First-principles data

With DFT-r2SCAN, we obtain for ScMnGa [P63/mmc] an electronic density of states at the Fermi level N(E_F) of 0.65 per eV per atom.
With DFT-r2SCAN, we obtain for AgCr4InSe8 [F-43m, no. 216] a centroid of the phonon DOS of 169 cm⁻¹, a θ_D (from mean phonon frequency) of 324 K, a widest phononic band gap of 16 cm⁻¹, a zero-point energy of 31.4 meV/atom and a specific heat at constant volume at 298 K of 0.309 J g⁻¹ K⁻¹.
Calculations on KBaNpO4 [I4mm] with DFT-r2SCAN yield a valence-band hole effective mass within the ab plane of 1.8 mₑ.
With DFT (LDA), we obtain for W2Se [C2/m] a density of electronic states g(E) within roughly 0.4 eV on either side of the Fermi level of 0.588 states/eV per atom.
With TASK, we obtain for K2NiF4-type rubidium tetrafluorozincate a theoretical E_gap of 7.03 eV.
Calculations on strontium magnesium fluoride (SrMgF4) [P21, no. 4] with DFT-r2SCAN yield an electron band mass of 0.55 mₑ.
With r2SCAN+U, we obtain for Cu2Gd2LaO10SmTi [P21, no. 4] a density of 7.34 g/cm³ and an E_compound − E_competing phases of 17 meV/atom.
Calculations on Pd9TaTi2 [P4/mmm, no. 123] with DFT-r2SCAN yield an electronic density of states at the Fermi level N(E_F) of 0.64 per eV per atom.
With r2SCAN+rVV10, we obtain for C8H7EuO9S [P-1, no. 2] a magnetization M of 0.23 μB per atom.
With DFT-r2SCAN, we obtain for B6Co5Ti7 [P6/mmm, no. 191] an E_f of -0.58 eV/atom.
With DFT-r2SCAN, we obtain for C2F6Na2O4Sb2 [C2/c, no. 15] an E_f of -2.10 eV/atom.
With DFT-r2SCAN, we obtain for Al3RhSn2Y3 [P-62m, no. 189] an electric field gradient V_zz at Y of 2.39 ×10²¹ V/m², an EFG asymmetry parameter η at the Y site of 0.12, an electric field gradient V_zz at Rh of 2.30 ×10²¹ V/m², an EFG asymmetry parameter η at the Rh site of 0.00, an electric field gradient V_zz at Al of -2.77 ×10²¹ V/m² and an EFG asymmetry parameter η at the Al site of 0.09.
Calculations on cobalt incorporated on the hafnium sublattice (Co_{Hf}) in hafnium(IV) nitride (Hf3N4) [C2/m, no. 12] (4i site at (0.23, 0, 0.73), under the growth conditions most favorable for the defect) with r2SCAN with HSE06 band edges (remark: further charges may be stable) yield a defect formation energy with E_F halfway between the VBM and CBM of 4.02 eV.
Calculations on Sr4MgFe2O6S2 [P-4m2] with DFT-r2SCAN yield an electric field gradient V_zz at S of -4.60 ×10²¹ V/m², an EFG asymmetry parameter η at the S site of 0.30, a magnitude of C_Q(S) of 7.72 MHz and a highest-frequency S NQR line of 3.92 MHz.
Calculations on AcCu2GeSi [I4mm, no. 107] with DFT-r2SCAN yield a volume of 18.6 Å³ per atom.
Calculations on Au4Cu4Sn [I4/m, no. 87] with DFT-r2SCAN yield an E_f of 0.02 eV/atom.